| Formula | Space group | System | Theory | Remark | Result |
|---|---|---|---|---|---|
| (11-20) hexagonal potassium chromite surface | P6₃/mmc | thickness t = 7.6 Å | HSE06 | not the ground state | highest spin moment of any atom 2.660 Bohr magnetons |
| (210) cubic RuRhAl₂ surface | Fm-3m | - | PBEsol | - | specific surface energy 2.86 J m⁻² |